Simulation summary

CoSi2 on Si(111), with segregated Au
functional: r²SCAN
specific interfacial energy: 0.65 J m⁻²